Computed values

KSrBe₂(BO₃)₂F in P6₃/m by r2SCAN → B0 104 GPa
Ba₂PdAg₂ in C2/m by r2SCAN → volume per atom 31 Å³/atom
Cs2CaSnF6 in Fm-3m by r2SCAN → volume per atom 20 Å³/atom
YSbSe₃ in R3m by rev-vdW-DF2 → theoretical density 5.40 g/cm3, formation energy ΔEcp relative to the most competing phases 42 meV per atom
Ag₁₃Zn₃ in Amm2 by r2SCAN → plasma frequency ωp 7.71 eV, r.m.s. Fermi speed 12.0 ×10⁵ m/s, interconnect figure of merit ρλ 10.4 ×10⁻¹⁶ Ω m², ħω_p,min 7.46 eV, ωp,max 8.15 eV, figure of merit ρλ along the optimal transport axis 9.61 ×10⁻¹⁶ Ω m²
K2NaCoH6 in Fm-3m by r2SCAN → energy above the convex hull 3 meV per atom, cohesive energy 2.45 eV per atom, theoretical density 2.30 g/cm3
RbO (001) [Immm]/SrZnO₂ (001) [Pnma] heterojunction by r2SCAN+rVV10 with HSE06 band edges → valence band offset Ev(RbO) − Ev(SrZnO₂) 2.56 eV, conduction band offset Ec(RbO) − Ec(SrZnO₂) 2.20 eV
Ta₄W₅ in P3̄m1 by r2SCAN → L* value 79, a* value 1, b* coordinate in CIELAB colour space 3, CIELAB chroma C* 3